DFT results

Task: estimate the DFT (r2SCAN) result for Cu2MgS4Sn in I-42m (remark: signs depend on the cell's orientation).
Answer: piezoelectric strain coefficient (d14) -7.8 pC/N and piezoelectric strain coefficient (d36) -3.7 pC/N

Task: estimate the DFT (r2SCAN) result for KLiSi2O5 in P21 (remark: signs depend on the cell's orientation).
Answer: piezoelectric strain coefficient (d34) 0.5 pC/N and piezoelectric strain coefficient (d36) 1.1 pC/N

Task: estimate the DFT (r2SCAN) result for ordered Cd0.25Zn0.75O in Pmn2_1 (remark: signs depend on the cell's orientation).
Answer: piezoelectric strain coefficient (d15) 16.8 pC/N, piezoelectric strain coefficient (d24) 17.3 pC/N, piezoelectric strain coefficient (d31) 7.8 pC/N, piezoelectric strain coefficient (d32) 8.0 pC/N and piezoelectric strain coefficient (d33) -16.1 pC/N

Q: What does r2SCAN+rVV10 and r2SCAN give for Ag2CdSe2SiTe2 in Fmm2 (remark: signs depend on the cell's orientation)?
A: The piezoelectric strain coefficient (d15) is -9.3 pC/N, the piezoelectric strain coefficient (d24) is 9.1 pC/N, the piezoelectric strain coefficient (d31) is -3.9 pC/N, the piezoelectric strain coefficient (d32) is 2.9 pC/N and the piezoelectric strain coefficient (d33) is 0.4 pC/N.

Q: What does r2SCAN+rVV10 and r2SCAN give for HgMgSSe in R3m (remark: signs depend on the cell's orientation)?
A: The piezoelectric strain coefficient (d15) is -3.7 pC/N, the piezoelectric strain coefficient (d22) is 10.7 pC/N, the piezoelectric strain coefficient (d31) is 4.9 pC/N and the piezoelectric strain coefficient (d33) is -9.7 pC/N.

Q: What does DFT (r2SCAN) give for Cu2S3SeSiZn in Cm (remark: signs depend on the cell's orientation)?
A: The piezoelectric strain coefficient (d11) is 0.2 pC/N, the piezoelectric strain coefficient (d12) is -0.1 pC/N, the piezoelectric strain coefficient (d13) is -0.2 pC/N, the piezoelectric strain coefficient (d15) is 2.2 pC/N, the piezoelectric strain coefficient (d24) is -1.5 pC/N and the piezoelectric strain coefficient (d26) is -0.3 pC/N.

Task: estimate the DFT (r2SCAN) result for red P2Zn (remark: signs depend on the cell's orientation).
Answer: piezoelectric strain coefficient (d14) 0.2 pC/N

Q: What does r2SCAN+rVV10 and r2SCAN give for ordered Hg0.5Zn0.5Se in Pna2_1 (remark: signs depend on the cell's orientation)?
A: The piezoelectric strain coefficient (d15) is 10.4 pC/N, the piezoelectric strain coefficient (d24) is 9.7 pC/N, the piezoelectric strain coefficient (d31) is 3.2 pC/N, the piezoelectric strain coefficient (d32) is 3.4 pC/N and the piezoelectric strain coefficient (d33) is -5.2 pC/N.

Task: estimate the DFT (r2SCAN) result for AsRhTe in P2_13 (remark: signs depend on the cell's orientation).
Answer: piezoelectric strain coefficient (d14) 2.4 pC/N

Q: What does r2SCAN+rVV10 and r2SCAN give for Al2As3In in Cc (remark: signs depend on the cell's orientation)?
A: The piezoelectric strain coefficient (d11) is 0.1 pC/N, the piezoelectric strain coefficient (d12) is -0.2 pC/N, the piezoelectric strain coefficient (d13) is 0.1 pC/N, the piezoelectric strain coefficient (d15) is 0.3 pC/N, the piezoelectric strain coefficient (d24) is 0.1 pC/N and the piezoelectric strain coefficient (d26) is -0.4 pC/N.

Task: estimate the r2SCAN+rVV10 and PBEsol+U result for In2MnS2Se2 in C2 (remark: signs depend on the cell's orientation).
Answer: piezoelectric strain coefficient (d14) 2.1 pC/N, piezoelectric strain coefficient (d16) -8.5 pC/N, piezoelectric strain coefficient (d21) -5.3 pC/N, piezoelectric strain coefficient (d22) 0.0 pC/N, piezoelectric strain coefficient (d23) 5.3 pC/N and piezoelectric strain coefficient (d25) 2.4 pC/N

Q: What does DFT (r2SCAN) give for AsP3Sn2Zn2 in C2 (remark: signs depend on the cell's orientation)?
A: The piezoelectric strain coefficient (d14) is 0.3 pC/N, the piezoelectric strain coefficient (d16) is -0.7 pC/N, the piezoelectric strain coefficient (d21) is -0.5 pC/N, the piezoelectric strain coefficient (d22) is 0.1 pC/N, the piezoelectric strain coefficient (d23) is 0.0 pC/N and the piezoelectric strain coefficient (d25) is 0.8 pC/N.

Q: What does r2SCAN+U and HSE06 give for B2BaFe2O7 in R32 (remark: signs depend on the cell's orientation)?
A: The piezoelectric strain coefficient (d11) is 4.6 pC/N and the piezoelectric strain coefficient (d14) is -19.6 pC/N.